Calculated properties

Calculations on trigonal HgAlSCl [No. 156] with DFT-LDA yield a volume of the conventional unit cell (4 atoms) of 95.07 Å³ and a volume per atom of 23.77 Å³.
Calculations on rhombohedral CsNa2SbBr6 [No. 146] with r2SCAN+rVV10 yield a volume of the conventional unit cell (hexagonal axes) of 1009 Å³ and a number of formula units Z of 3.
Calculations on monoclinic LiMgSc8Cu2Zn4 [No. 10] with r2SCAN meta-GGA yield a volume of the conventional unit cell of 302.1 Å³ and a number of formula units Z of 1.
With r2SCAN meta-GGA, we obtain for Ti2Au3 [Cmcm] a volume of the conventional unit cell of 337.9 Å³ and a number of formula units Z of 4.
With r2SCAN meta-GGA, we obtain for NbMo2 [P-3m1] a volume of the conventional unit cell of 49.00 Å³ and a number of formula units Z of 1.
Calculations on Ga2Al2GeO8 [C2/m] with SevenNet-l3i5 (machine-learned potential) yield a volume of the conventional unit cell (Z = 2) of 276.2 Å³ and a volume per atom of 10.62 Å³.
Calculations on K4HgAs2 [R-3m] with r2SCAN meta-GGA yield a volume of the conventional unit cell (hexagonal axes, Z = 3) of 800.5 Å³.
Calculations on B2 AuZn with r2SCAN meta-GGA yield a volume of the conventional unit cell of 31.49 Å³ and a number of atoms in the cell of 2.